Calculated properties

Calculations on C36H36N2Si2 [P-1] with r2SCAN+rVV10 yield an elastic modulus c24 of -5.8 GPa, an elastic modulus c25 of 3.7 GPa, an elastic modulus c26 of -5.0 GPa, an elastic modulus c34 of -4.8 GPa, an elastic modulus c35 of 2.9 GPa and an elastic modulus c36 of -1.2 GPa.

With r2SCAN, we obtain for TiPdCuAl intermetallic [F-43m] a plasma frequency of 3.32 eV, a r.m.s. Fermi speed of 3.62 ×10⁵ m/s and a resistivity–mean free path product (ρλ) of 16.9 ×10⁻¹⁶ Ω m².

With r2SCAN+rVV10, we obtain for C2 Cl10 K1 La5 [P21/c] an electron effective mass of 24.00 m₀.

With DD-RSH-CAM, we obtain for Mg_Al in kyanite (Al2SiO5) [P-1] (Wyckoff site 2i, x = 0.45, y = 0.7, z = 0.7) (remark: further charges may be stable) a (0/−) defect level above the top of the valence band of 2.25 eV and a (0/−) defect level below the bottom of the conduction band of 7.74 eV.